{"compound": "monoclinic MoTmO4F", "space_group": "C2/m, No. 12", "system": "niobium on the molybdenum site", "method": "r²SCAN with HSE06 band edges", "remark": "further charges may be stable", "zero-phonon line (ZPL) for electron capture at q = 0 [eV]": 3.62, "reorganisation energy λ for electron capture by a centre of charge 0 [eV]": 0.99, "average vibrational quantum for electron capture by a centre of charge 0 [meV]": 63, "lower bound on the HR factor for electron capture at charge 0": 15.7, "photoluminescence peak energy for radiative recombination of a conduction-band electron with the defect in charge state 0 [eV]": 2.63}
{"compound": "cubic spinel zinc indate", "system": "missing zinc atom", "method": "r²SCAN with HSE06 band edges", "zero-phonon line (ZPL) for electron capture at q = -1 [eV]": 1.44, "reorganisation energy λ for electron capture by a centre of charge -1 [eV]": 0.77, "average vibrational quantum for electron capture by a centre of charge -1 [meV]": 53, "lower bound on the HR factor for electron capture at charge -1": 14.6, "classical barrier for electron capture by multiphonon emission at a center of charge -1 [eV]": 0.14, "photoluminescence peak energy for radiative recombination of a conduction-band electron with the defect in charge state -1 [eV]": 0.67}
{"compound": "Dy2OS2", "space_group": "Pnma", "system": "S vacancy, site 4c at 0.4 0.25 0.01", "method": "r²SCAN with HSE06 band edges", "remark": "further charges may be stable", "ZPL position for hole capture by a center of charge +1 [eV]": 2.02, "avg. phonon energy (h⁺ capture at q = +1) [meV]": 29}
{"compound": "cubic ZnCd3Te4", "space_group": "P-43m, No. 215", "system": "tellurium antisite on the zinc site", "method": "r²SCAN+rVV10 with HSE06 band edges", "zero-phonon line (ZPL) for electron capture at q = +1 [eV]": 1.28, "reorganisation energy λ for electron capture by a centre of charge +1 [eV]": 0.41, "average vibrational quantum for electron capture by a centre of charge +1 [meV]": 14, "classical barrier for electron capture by multiphonon emission at a center of charge +1 [eV]": 0.47, "photoluminescence peak energy for radiative recombination of a conduction-band electron with the defect in charge state +1 [eV]": 0.87, "spectral width of the emission at room temperature (e⁻ capture, initial q = +1) [eV]": 0.35}